Computed values

* zeta phase FeZn₁₃: DFT-r2SCAN unit cell volume 389.6 Å³, number of atoms in the cell 28
* BaLaPd₂P₂ in C2/m: DFT-HSE06 cell volume V 271.1 Å³, number of formula units Z 2
* Co₃Ag₂Al in C2/m: DFT-PBEsol unit-cell volume 157.6 Å³, number of atoms in the cell 12
* CsCl-type ScRh: PET-OMAD-S (machine-learned potential) cell volume V (2 atoms) 32.25 Å³
* Ba₆Bi₃Sb in P2₁/c: r²SCAN+rVV10 conventional cell volume (Z = 2) 982.6 Å³
* Ga₂Al₂AsSb₃ in P3m1: DFT-r2SCAN cell volume 221.3 Å³, number of formula units Z 1
* Li2TlSbBr6 in R-3: PET-OMat-S (machine-learned potential) volume of the conventional unit cell (hexagonal axes) 1023 Å³, number of formula units Z 3
* Ta3Mo5 in P4/mmm: AM05 cell volume 128.1 Å³, number of formula units Z 1
* CsLiCdO₂ in C2/m: vdW-DF-C09 unit cell volume 341.9 Å³, number of formula units Z 4
* carborundum in P6₃/mmc: DFT-PBEsol unit cell volume (Z = 2) 33.58 Å³
* PtTi₃Se₆ in R3̄: DFT-r2SCAN volume of the conventional unit cell (hexagonal axes) 611.4 Å³, number of formula units Z 3, volume per atom 20.38 Å³
* B₂AsP in P4̄m2: DFT-HSE06 conventional cell volume 50.16 Å³, number of atoms in the cell 4, volume per atom 12.54 Å³
* SnSi₅ in P31m: PET-OMat-S (machine-learned potential) cell volume (Z = 2) 271.5 Å³, volume per atom 22.63 Å³
* MgCdS₂ in P3m1: DFT-PBE unit cell volume 97.84 Å³, number of formula units Z 1
* strontium digallide in P6/mmm: PET-MAD-S 1.6 (machine-learned potential) unit cell volume 76.09 Å³, number of atoms in the cell 3
* MgSc₃Zr₂N₆ in C2/m: DFT-r2SCAN unit cell volume 275.5 Å³, number of formula units Z 2
* BaAu₂B₂ in I4/mmm: DFT-PBEsol cell volume V 190.8 Å³, number of formula units Z 2, volume per atom 19.08 Å³
* RbNaBeF₄ in P6₃: DFT-r2SCAN volume of the unit cell (Z = 2) 226.9 Å³, volume per atom 16.20 Å³
* BaZn₂ in P6/mmm: DFT-r2SCAN unit cell volume 84.66 Å³, number of atoms in the cell 3
* LiNb₃Te₆ in P3̄m1: r²SCAN+D4 unit cell volume 253.8 Å³, number of formula units Z 1
* YHf₂N₃ in P3̄m1: DFT-r2SCAN conventional cell volume 74.55 Å³, number of atoms in the cell 6, volume per atom 12.42 Å³
* AuSbAsI in R3m: AM05 unit cell volume (hexagonal axes) 327.1 Å³, number of atoms in the cell 12, volume per atom 27.26 Å³
* Ni₄AgPdSn₈ in C2/m: MACE-MPA-0 (machine-learned potential) unit-cell volume 566.0 Å³, number of atoms in the cell 28
* Tb₃Co₂Ge₃ in Cmcm: DFT-PBE cell volume 617.3 Å³, number of atoms in the cell 32
* K₂Pd₃As in R3̄m: DFT-r2SCAN unit-cell volume (hexagonal axes, 18 atoms) 354.6 Å³
* Sr3ZrTiRuO9 in Amm2: DFT-r2SCAN unit-cell volume 382.8 Å³, number of formula units Z 2
* iridium(IV) oxide in Pnma: DFT-r2SCAN conventional cell volume (24 atoms) 287.5 Å³
* Nb₄Fe₂NiPtSn₄ in I4̄: vdW-DF3-opt2 cell volume (Z = 2) 435.0 Å³
* LiCrSe₂ in R3̄m: DFT-r2SCAN volume of the unit cell (hexagonal axes, 12 atoms) 222.8 Å³
* Ca₅Au₄Ge in P4/mmm: DFT-PBEsol unit cell volume 227.6 Å³, number of formula units Z 1
* TaF₃Cl in Pm3̄m: DFT-r2SCAN (remark: doubtful) volume of the unit cell 66.35 Å³, number of formula units Z 1
* ternary skutterudite Co₂Ge₃Se₃: DFT-r2SCAN cell volume (hexagonal axes, Z = 12) 1711 Å³